First-principles data

TM run on Sc2Ti2BiSb (space group I4mm) finished: conventional cell volume = 253.2 Å³, number of formula units Z = 2, volume per atom = 21.10 Å³
r²SCAN run on Ba2Ge2Bi (space group P2_1/m) finished: conventional cell volume (20 atoms) = 757.0 Å³, volume per atom = 37.85 Å³
PBE+U run on double perovskite Ho2NiRuO6 finished: conventional cell volume = 228.6 Å³, number of atoms in the cell = 20, volume per atom = 11.43 Å³
r²SCAN run on GeSi7 (space group P-43m) finished: conventional cell volume = 163.5 Å³, number of atoms in the cell = 8
r²SCAN run on Ni5Si3 (space group I4cm) finished: conventional cell volume (32 atoms) = 362.2 Å³
MACE-MPA-0 (machine-learned potential) run on Pb2SnTiO6 (space group P4mm) finished: conventional cell volume (Z = 1) = 138.2 Å³, volume per atom = 13.82 Å³
PET-OMat-S (machine-learned potential) run on CaAg3Ga (space group I4mm) finished: conventional cell volume (Z = 2) = 217.1 Å³, volume per atom = 21.71 Å³
r²SCAN run on RbK2NpO5 (space group Immm) finished: conventional cell volume = 335.0 Å³, number of formula units Z = 2
r²SCAN run on Cu2HgSnS4 (space group Aem2) finished: conventional cell volume = 690.1 Å³, number of atoms in the cell = 32, volume per atom = 21.57 Å³
MACE-MPA-0 (machine-learned potential) run on SrSn2Te3 (space group Pmc2_1) finished: conventional cell volume = 412.7 Å³, number of atoms in the cell = 12, volume per atom = 34.39 Å³
LDA run on rutile-type ruthenia finished: conventional cell volume (6 atoms) = 60.42 Å³
rigid-ion Morse (force field) run on Ca5ZnO6 (space group P-6m2) finished: conventional cell volume = 191.7 Å³, number of formula units Z = 1, volume per atom = 15.98 Å³